{"compound": "Co5Pd3N2", "space_group": "I4/mmm", "method": "PET-OMat-S (machine-learned potential)", "cell volume [Å³]": 230.9, "number of formula units Z": 2}
{"compound": "Lu3SbO3", "space_group": "C2/m", "method": "GGA-PBEsol", "volume of the unit cell [Å³]": 475.0, "number of formula units Z": 4, "volume per atom [Å³]": 16.97}
{"compound": "K4InPu3O12", "space_group": "P-1", "method": "r2SCAN+U", "cell volume V (Z = 1) [Å³]": 301.2}
{"compound": "rock-salt CaS", "space_group": "Fm-3m", "method": "PBE+D3", "unit cell volume (8 atoms) [Å³]": 182.0}
{"compound": "Ta3MoN4", "space_group": "P-6m2", "method": "HSE06", "volume of the unit cell (8 atoms) [Å³]": 83.79, "volume per atom [Å³]": 10.47}
{"compound": "TaGe2Sb", "space_group": "R3m", "method": "GGA-PBEsol", "cell volume (hexagonal axes, Z = 3) [Å³]": 242.1, "volume per atom [Å³]": 20.17}
{"compound": "CsCr3S3", "space_group": "Fmmm", "method": "r²SCAN", "conventional cell volume [Å³]": 1365, "number of atoms in the cell": 56, "volume per atom [Å³]": 24.37}
{"compound": "Mg6ZnO7", "space_group": "R-3m", "method": "GGA-PBEsol", "unit-cell volume (hexagonal axes) [Å³]": 395.1, "number of atoms in the cell": 42}
{"compound": "Au2InSnSb2", "space_group": "R3m", "method": "GGA-PBE", "cell volume (hexagonal axes) [Å³]": 473.0, "number of atoms in the cell": 18}
{"compound": "corundum-type V2O3", "space_group": "R-3c", "method": "r2SCAN+U", "unit-cell volume (hexagonal axes, Z = 6) [Å³]": 304.2}
{"compound": "CdZnGe2As4", "space_group": "I-4", "method": "r²SCAN", "cell volume [Å³]": 382.2, "number of formula units Z": 2}
{"compound": "zinc-blende LiBr", "method": "GGA-PBEsol", "cell volume (8 atoms) [Å³]": 199.1}
{"compound": "3C-SiC", "method": "rev-vdW-DF2", "conventional cell volume [Å³]": 83.60, "number of formula units Z": 4}
{"compound": "Nb4P2S21", "space_group": "C2", "method": "r2SCAN+rVV10", "volume of the unit cell (Z = 4) [Å³]": 2490}
{"compound": "PdZn3", "space_group": "I4/mmm", "method": "HSE03+SOC", "cell volume [Å³]": 114.6, "number of formula units Z": 2}
{"compound": "HgZn3Se3Te", "space_group": "R3m", "method": "PET-OMAD-S (machine-learned potential)", "unit cell volume (hexagonal axes, 24 atoms) [Å³]": 606.2}
{"compound": "InAl5N6", "space_group": "Cm", "method": "PET-MAD-S 1.6 (machine-learned potential)", "volume of the conventional unit cell [Å³]": 269.2, "number of formula units Z": 2, "volume per atom [Å³]": 11.21}
{"compound": "AgBiS", "space_group": "Pnma", "method": "r²SCAN", "unit-cell volume (Z = 4) [Å³]": 341.3}
{"compound": "Ru4RhNi3", "space_group": "Imm2", "method": "GGA-PBEsol", "unit-cell volume [Å³]": 198.4, "number of atoms in the cell": 16}
{"compound": "CuGaSe2", "space_group": "R-3m", "method": "HSE06", "unit cell volume (hexagonal axes) [Å³]": 274.9, "number of atoms in the cell": 12}
{"compound": "Ni4GeSi3", "space_group": "R3", "method": "LDA", "conventional cell volume (hexagonal axes, 24 atoms) [Å³]": 271.1}
{"compound": "MgZnO2", "space_group": "P3m1", "method": "r²SCAN", "cell volume [Å³]": 114.1, "number of formula units Z": 3}
{"compound": "Ba3TaNbO8", "space_group": "R3m", "method": "r2SCAN+D3(BJ)-ATM", "cell volume (hexagonal axes, 39 atoms) [Å³]": 674.1, "volume per atom [Å³]": 17.28}
{"compound": "U2Zr", "space_group": "P6/mmm", "method": "HSE06", "conventional cell volume (Z = 1) [Å³]": 61.40}
{"compound": "ZrFeSi", "space_group": "P4/nmm", "method": "HISS", "conventional cell volume (Z = 2) [Å³]": 90.77}
{"compound": "Ni2NCl", "space_group": "P3m1", "method": "AM05", "volume of the conventional unit cell [Å³]": 50.67, "number of formula units Z": 1, "volume per atom [Å³]": 12.67}
{"compound": "Ru2AsSe", "space_group": "Pmm2", "method": "r²SCAN", "volume of the conventional unit cell (4 atoms) [Å³]": 66.40, "volume per atom [Å³]": 16.60}
{"compound": "SrGa2As2", "space_group": "P63/mmc", "method": "PBEsol+D3", "volume of the unit cell (10 atoms) [Å³]": 237.6, "volume per atom [Å³]": 23.76}
{"compound": "MgMnFeS3", "space_group": "P1", "method": "r2SCAN+rVV10", "unit cell volume [Å³]": 1266, "number of atoms in the cell": 72, "volume per atom [Å³]": 17.59}
{"compound": "MoMnP", "space_group": "Pnma", "method": "r²SCAN", "unit-cell volume (Z = 4) [Å³]": 152.5}
{"compound": "YCoGeO5", "space_group": "Pbam", "method": "r²SCAN", "unit cell volume [Å³]": 337.6, "number of formula units Z": 4}
{"compound": "Y3MgIn3Te8", "space_group": "R-3m", "method": "r2SCAN+rVV10", "conventional cell volume (hexagonal axes) [Å³]": 1458, "number of formula units Z": 3}